Calculated properties

Al₂₁.₆Y₂₁.₆O₄₀.₃N₁₆.₄ glass | r2SCAN+rVV10 (remark: a learned potential made the glass) | mass density 4.19 g/cm3
amorphous Hf70La23Al7 oxynitride with 43% N | r2SCAN+rVV10 (remark: a learned potential made the glass) | mass density 8.55 g/cm3
TiNiPt₂AlGa (Pmm2), ordered, space group Pmm2, 50% unlike pairs | r2SCAN meta-GGA | ρ 11.59 g/cm3 | average nearest-neighbor distance ⟨dNN⟩ 2.573 angstrom | lattice constant a 3.820 angstrom | unit-cell parameter b 3.947 angstrom | cell length c 22.55 angstrom
germanium-silicon-tellurium-sulfur glass (30 at.% Ge, 17 at.% Si, 23 at.% Te and 30 at.% S) | r2SCAN+rVV10 (remark: a learned potential made the glass) | mass density 3.804 g/cm3 | tensile modulus 23.716 GPa | average CN 2.947 | average bond length d_avg 2.427 angstrom | per-atom formation energy -0.199 eV atom⁻¹